Q: What does Boltzmann equation in PET-MAD, on a structure that the potential relaxed and DFT didn't give for Cu2GeO3 (space group Pnma) (temperature: 300)?
A: The MLIP-BTE ⟨κ_lat⟩ at room temperature is 2.99 W/m·K, the lattice thermal conductivity along the most conductive direction at room temperature from the Boltzmann transport equation with a machine-learned potential is 4.19 W/m·K, the min. principal κL (300 K, BTE, MLIP) is 1.56 W/m·K, the ratio of maximum to minimum directional lattice thermal conductivity at room temperature from the Boltzmann transport equation with a machine learning interatomic potential is 2.69, the directionally averaged lattice thermal conductivity κL of the isotopically pure crystal at room temperature from the phonon BTE with an ML potential is 3.03 W/m·K and the average phonon linewidth as a percentage of frequency at room temperature from a BTE calculation with a machine learning potential (MLP) is 3.37 %.

Task: estimate the Boltzmann equation in PET-OMat, on a structure that the potential relaxed and DFT didn't result for In2VO5 (space group Pna21) (temperature: 300, grain: 50) (remark: without scattering by spins).
Answer: MLIP-BTE ⟨κ_lat⟩ at room temperature 4.26 W/m·K, lattice thermal conductivity along the most conductive direction at room temperature from the Boltzmann transport equation with a machine-learned potential 4.95 W/m·K, min. principal κL (300 K, BTE, MLIP) 3.70 W/m·K, ratio of maximum to minimum directional lattice thermal conductivity at room temperature from the Boltzmann transport equation with a machine learning interatomic potential 1.34, directionally averaged lattice thermal conductivity κL of the isotopically pure crystal at room temperature from the phonon BTE with an ML potential 4.27 W/m·K and lattice contribution to the a-axis thermal conductivity at room temperature (MLFF + BTE) 3.70 W/m·K